DFT results

DFT (r2SCAN) run on rhombohedral Ag8ZnGa6 (R-3) finished: electrons per atom (filled shells, Ga 4p) = 2.3, band centre from the Fermi level (filled shells, Ga 4p) = -3.52 eV
DFT (r2SCAN) run on Sr2CeOsO6 (P21/c) finished: electrons per atom (filled shells, O 2p) = 4.9, band centre from the valence band top (filled shells, O 2p) = -4.58 eV
r2SCAN+rVV10 run on C16H12N6O2 (P21/c) finished: electrons per atom (filled shells, C 2p) = 2.7, band centre from the valence band top (filled shells, C 2p) = -4.78 eV, electrons per atom (filled shells, H 1s) = 0.7, band centre from the valence band top (filled shells, H 1s) = -5.24 eV, electrons per atom (filled shells, O 2p) = 4.1, band centre from the valence band top (filled shells, O 2p) = -5.58 eV
DFT (r2SCAN) run on monoclinic CsTlV2O6 (C2/c) finished: electrons per atom (filled shells, Cs 5p) = 5.9, band centre from the valence band top (filled shells, Cs 5p) = -6.19 eV, electrons per atom (filled shells, Tl 6s) = 1.8, band centre from the valence band top (filled shells, Tl 6s) = -2.38 eV, electrons per atom (filled shells, Tl 6p) = 0.5, band centre from the valence band top (filled shells, Tl 6p) = -2.88 eV